Q: What does r2SCAN+D3(BJ) give for orthorhombic ScHO2 (space group Cmc21)?
A: The volume of the conventional unit cell (16 atoms) is 167.4 Å³.

Task: estimate the DFT (r2SCAN) result for monoclinic NaMgAlSe3 (space group C2/c).
Answer: volume of the conventional unit cell 587.8 Å³, number of formula units Z 4 and volume per atom 24.49 Å³

Q: What does r2SCAN+rVV10 give for orthorhombic Co2PtAl3 (space group Cmmm)?
A: The volume of the conventional unit cell is 147.6 Å³ and the number of formula units Z is 2.

Q: What does r2SCAN+rVV10 give for monoclinic C10H8N2O2 (space group C2/c)?
A: The volume of the conventional unit cell (88 atoms) is 772.6 Å³.

Task: estimate the HSEsol+SOC result for orthorhombic Pb3GeO (space group Imma).
Answer: volume of the conventional unit cell (20 atoms) 465.0 Å³ and volume per atom 23.25 Å³

Task: estimate the DFT (r2SCAN) result for monoclinic Bi2Si2O7 (space group C2/m).
Answer: volume of the conventional unit cell 305.4 Å³ and number of formula units Z 2

Q: What does HSE12s give for Ba2CdBi2 (space group Cmc21)?
A: The volume of the conventional unit cell (20 atoms) is 807.0 Å³ and the volume per atom is 40.35 Å³.

Q: What does SevenNet-l3i5 (machine-learned potential) give for CaPtSi (space group P213)?
A: The volume of the conventional unit cell (Z = 4) is 260.8 Å³.

Q: What does hybrid DFT (HSE06) give for tetragonal Mn2VAl3 (space group P4/mmm) (remark: doubtful)?
A: The volume of the conventional unit cell (Z = 1) is 88.78 Å³.

Q: What does DFT (r2SCAN) give for monoclinic YFeScCrN4 (space group Cm)?
A: The volume of the conventional unit cell (32 atoms) is 348.5 Å³.

Q: What does DFT-PBEsol give for rhombohedral AlBAs2 (space group R3m)?
A: The volume of the conventional unit cell (hexagonal axes) is 218.0 Å³ and the number of atoms in the cell is 12.

Task: estimate the DFT-PBEsol result for hexagonal ordered Ta0.5Nb0.5C (space group P-6m2).
Answer: volume of the conventional unit cell (4 atoms) 51.55 Å³

Q: What does DFT (r2SCAN) give for CuAl2-type dimanganese boride?
A: The volume of the conventional unit cell (12 atoms) is 109.9 Å³.

Task: estimate the DFT-PBEsol result for orthorhombic tantalum(V) oxide (space group Pmmn).
Answer: volume of the conventional unit cell 193.5 Å³, number of formula units Z 2 and volume per atom 13.82 Å³

Q: What does DFT (LDA) give for VWP2 (space group Pmc21)?
A: The volume of the conventional unit cell (8 atoms) is 107.1 Å³.

Q: What does r2SCAN+D3(BJ) give for TiVPtTe6 (space group Cm)?
A: The volume of the conventional unit cell is 478.8 Å³ and the number of atoms in the cell is 18.

Q: What does DFT-PBE give for θ-Al2O3 (space group C2/m)?
A: The volume of the conventional unit cell (20 atoms) is 192.1 Å³ and the volume per atom is 9.604 Å³.

Q: What does DFT-PBE give for monoclinic Sr5Zr3Si8 (space group C2)?
A: The volume of the conventional unit cell is 762.3 Å³ and the number of formula units Z is 2.

Q: What does DFT-PBE give for trigonal CsAu3S2 (space group P-3m1) (remark: doubtful)?
A: The volume of the conventional unit cell is 200.9 Å³, the number of atoms in the cell is 6 and the volume per atom is 33.48 Å³.

Task: estimate the DFT (r2SCAN) result for tetragonal BaZn2Sn2 (space group I4/mmm).
Answer: volume of the conventional unit cell 254.6 Å³ and number of atoms in the cell 10

Q: What does DFT-PBEsol give for TiMo3CN3 (space group P3m1)?
A: The volume of the conventional unit cell is 78.49 Å³ and the number of atoms in the cell is 8.

Q: What does DFT (r2SCAN) give for tetragonal ScNbSi (space group I4/mmm)?
A: The volume of the conventional unit cell (Z = 4) is 221.6 Å³.

Task: estimate the MACE-MPA-0 (machine-learned potential) result for hexagonal CePd2Zn3 (space group P6/mmm).
Answer: volume of the conventional unit cell (6 atoms) 107.9 Å³ and volume per atom 17.98 Å³

Q: What does SevenNet-0 (machine-learned potential) give for orthorhombic Pb3ZrSn2O9 (space group Cmmm)?
A: The volume of the conventional unit cell is 431.3 Å³, the number of atoms in the cell is 30 and the volume per atom is 14.38 Å³.

Q: What does PET-MAD-S 1.6 (machine-learned potential) give for HfAl2Ta6C6 (space group Immm)?
A: The volume of the conventional unit cell is 384.8 Å³ and the number of formula units Z is 2.

Task: estimate the DFT (r2SCAN) result for Mn2Fe6H (space group Fm-3m).
Answer: volume of the conventional unit cell (36 atoms) 385.2 Å³

Q: What does r2SCAN+rVV10 give for Ba2SnSb2 (space group Immm)?
A: The volume of the conventional unit cell is 356.7 Å³, the number of formula units Z is 2 and the volume per atom is 35.67 Å³.

Q: What does DFT-PBEsol give for tetragonal lanthanum iron oxide (space group P4/mbm) (remark: doubtful)?
A: The volume of the conventional unit cell (Z = 2) is 111.3 Å³ and the volume per atom is 11.13 Å³.

Task: estimate the r2SCAN+rVV10 result for tetragonal Pt5GaP (space group P4/mmm).
Answer: volume of the conventional unit cell (7 atoms) 104.4 Å³ and volume per atom 14.92 Å³

Q: What does DFT (r2SCAN) give for Mg3Co2Ge3 (space group Cmcm)?
A: The volume of the conventional unit cell (Z = 4) is 510.7 Å³ and the volume per atom is 15.96 Å³.

Q: What does r2SCAN+U give for tetragonal Mn2OF2 (space group I-42d)?
A: The volume of the conventional unit cell (20 atoms) is 244.8 Å³.

Q: What does DFT (r2SCAN) give for hexagonal LaNi3Cu2 (space group P6/mmm)?
A: The volume of the conventional unit cell is 86.67 Å³ and the number of formula units Z is 1.